Calculated properties

According to BEEF-vdW, a (100) slab of cobalt monogermanide (CoGe) (Pnma, No. 62) (film 10.7 angstroms in thickness) has a magnetic moment of 0.43 μ_B/atom. According to r²SCAN + spin-orbit coupling, SrV2O6 (P-31m) has an undoped Seebeck coefficient α at 900 K (scattering rate ∝ DOS) of -467 μV K⁻¹. At the r²SCAN level, Y$_{4}$BBr$_{5}$ (C2/m, No. 12) shows a V/N of 27.5 Å³ per atom. According to r²SCAN, Li2CaSiO4 (I-42m) has a frequency of the strongest Raman-active phonon of 816 1/cm, an integrated intensity of the strongest Raman line as a percentage of the total of 58, a Raman efficiency of the strongest peak of 41 ×10⁻⁹ per cm per sr, a total Raman scattering efficiency S of 71 ×10⁻⁹ per cm per sr and an average high-frequency dielectric constant ε$_{∞}$ of 2.90. According to PET-OMat-S+D3(BJ) (machine-learned potential), ZrRuIrAl (F-43m, No. 216) has an isotropic aggregate V$_{P}$ of 5.720 km/s, a S-wave velocity of the polycrystalline material of 3.161 km/s and an elastic Debye temperature θ$_{D}$ of 422.8 K. At the r²SCAN level, ZrMo$_{3}$ (P4/mmm, No. 123) shows a D(E$_{F}$) of 0.72 per eV per atom. According to r²SCAN, Cu(AsF$_{6}$)F (Imma, No. 74) has a magnetic moment of 0.00 μ_B/atom. At the r²SCAN+U level, CuPd$_{2}$PtO$_{6}$ (Cmmm, No. 65) shows a Cu 3d partial density of states at the Fermi level per eV per Cu atom of 0.25, a Pd 4d partial density of states at the Fermi level per eV per Pd atom of 0.12, a Pt 5d partial density of states at the Fermi level per eV per Pt atom of 0.56 and an O 2p partial density of states at the Fermi level per eV per O atom of 0.053. At the r²SCAN level, BaAg$_{2}$Ga (R-3m, No. 166) shows a reflectance at a wavelength of 450 nm of 37 %, a reflectance at a wavelength of 550 nm of 64 %, a reflectance at a wavelength of 633 nm of 65 % and a reflectance at a wavelength of 650 nm of 65 %. According to r²SCAN, IrCu$_{6}$Zn$_{10}$ (P-31m, No. 162) has a free-carrier plasma frequency of 5.46 eV, an rms Fermi velocity ⟨v_F²⟩^(1/2) of 6.97 ×10⁵ m/s, a ρ·λ of 12.1 ×10⁻¹⁶ Ω m², a lowest Drude plasma frequency of 5.18 eV, a Drude plasma energy (maximum over directions) of 5.98 eV and a resistivity–mean free path product along the best axis of 10.1 ×10⁻¹⁶ Ω m². At the HSE06 level, NdAuSn (P6$_{3}$/mmc, No. 194) (remark: 4f levels left out) shows a computed E$_{gap}$ of 0.00 eV. At the SG4 level, the (010) surface of Pd2B (Pnnm) (12.7 Å film) (remark: doubtful: it includes the strain energy of another functional's geometry) shows a surface energy per unit area of 1.89 J m-2. According to r²SCAN, Y$_{2}$Te$_{4}$O$_{11}$ (C2/c, No. 15) has a clamped-ion dielectric permittivity ε(∞) of 4.38, an ε$_{ionic}$ of 17.7, a refraction index of 2.09, a birefringence of 0.284, a reflectivity below the band gap of 0.125 and an electronic polarizability α$_{e}$ of 31.3 Å³ per formula unit. According to r²SCAN, HfSTe (Aem2, No. 39) (remark: doubtful: it includes the strain energy of another functional's geometry) has a ΔE$_{f}$ of -1.39 eV/atom. At the r²SCAN + spin-orbit coupling level, NaY$_{2}$SbO$_{6}$ (R3, No. 146) shows a VB spin splitting of 13 meV and a spin splitting Δ$_{CB}$ of 0.00 meV. At the r²SCAN level, FeSi-type chromium monosilicide (remark: the magnetic order is undecided) shows a magnetic moment of 0.29 μ_B/atom. At the r²SCAN, with independent particles level, Nd$_{3}$Ag$_{4}$Sn$_{4}$ (Immm, No. 71) shows a film k at 193 nm of 1.91, a real part of the film's complex refractive index at 193 nm of 1.13 and a thickness needed to block 193 nm light to OD 3 of 58 nm. According to HSE06, CaMgTe$_{2}$ (R-3m, No. 166) has a computed direct gap E$_{g}$^dir of 3.23 eV. According to HSE06, nickel diselenite (NiSe$_{2}$O$_{5}$) (Pbcn, No. 60) has a computed direct gap E$_{g}$^dir of 4.05 eV. At the r²SCAN level, Y4Pd2InGe4 (C2/m) shows a C11 of 187 GPa, a C12 of 62.5 GPa, a C13 of 39.2 GPa, a C22 of 154 GPa, a C23 of 73.7 GPa and a C33 of 166 GPa. According to PBEsol, ZrTa$_{3}$Pt$_{2}$Ge$_{4}$ (Cm, No. 8) ([001] axis strained uniaxially by -0.5%) has a density of states within about 0.2 eV of the Fermi energy of 0.382 states/eV per atom, a strain energy of 0.142 meV atom⁻¹ and an axial stress under uniaxial loading (tensile positive) of -0.389 GPa. According to PBEsol+DMFT, MgIrRhAl (F-43m, No. 216) has a long-time d-shell moment in the paramagnet (maximum over sites) of 0.044 μ_B, a largest unscreened (instantaneous) d-shell local moment of 1.077 μ_B and an effective mass enhancement of 1.038. According to r²SCAN+D3(BJ), SrCaBi$_{4}$O$_{8}$ (Cm, No. 8) has an electron effective mass m* of 0.46 m₀. At the r²SCAN level, Mg$_{7}$Al$_{22}$O$_{40}$ (Cm, No. 8) shows a C11 of 373 GPa, a C12 of 128 GPa, a C13 of 97.8 GPa, a C22 of 395 GPa, a C23 of 97.8 GPa and a C33 of 416 GPa. At the r²SCAN shifted to the HSE06 gap level, zircon-type neodymium vanadate (remark: 4f levels left out) shows a direct optical absorption onset E$_{onset}$ at 1 μm⁻¹ of 4.82 eV, a computed absorption onset energy minus bandgap of 0.30 eV, a direct optical absorption onset E$_{onset}$ at 10 μm⁻¹ of 5.23 eV, a direct absorption coefficient at 589 nm of 0.00 per μm and an ideal PCE at 0.5 μm absorber thickness (direct transitions only) of 0.0 %. At the r²SCAN+U level, Fe$_{2}$Al$_{2}$As$_{2}$O$_{9}$ (Pbam, No. 55) shows a maximum atomic magnetic moment μ$_{max}$ of 3.95 μ_B, a volume magnetization μ$_{0M}$ of 0.00 T and a FM stabilisation energy against the most favourable competing order of -15 meV per magnetic atom. At the PBEsol level, Na$_{2}$MgSiSe$_{4}$ (I-42m, No. 121) shows a lowest zone-center optical phonon frequency (negative if imaginary) of 84.03 1/cm. According to r²SCAN, Sc$_{2}$Zr$_{5}$O$_{13}$ (R3, No. 146) (temp. 300 K) has a κ$_{L}$ of 2.0 W/(m K), a lattice thermal conductivity κ$_{pure}$ of isotopically pure material of 2.0 W/(m K), a lattice thermal conductivity κ$_{L}$ for 100 nm grains of 1.7 W/(m K), a lattice contribution to the thermal diffusivity of 0.72 mm²/s, an isochoric heat capacity per unit volume of 2.74 MJ/(m³ K) and a heat-capacity-weighted anharmonic phonon linewidth as a percentage of frequency of 6.2. According to r²SCAN, the S 2p level in β-gallium(II) sulfide (P6$_{3}$/mmc, No. 194) (reference: 2H-TaS2, in space group 194) has a binding energy E$_{B}$ (E$_{VBM}$ = 0) of 161.81 eV, a XPS binding energy shift of 1.00 eV, an initial-state CLS of 0.38 eV and a final-state contribution to the core-level shift of 0.62 eV. According to r²SCAN, Ca$_{2}$Cu$_{2}$Sn$_{3}$ (Cmcm, No. 63) has a resistivity–mean free path product along the worst axis of 44.6 ×10⁻¹⁶ Ω m². At the r²SCAN level, PrAuSn (P63mc) shows a ΔE$_{f}$ of -0.92 eV/atom. According to r²SCAN+U, YFeW$_{2}$O$_{8}$ (P-1, No. 2) has a principal EFG component V$_{zz}$ at the Y site of -5.72 ×10²¹ V/m², an EFG asymmetry (Y) of 0.59, a principal EFG component V$_{zz}$ at the Fe site of 13.3 ×10²¹ V/m² and an EFG asymmetry (Fe) of 0.30.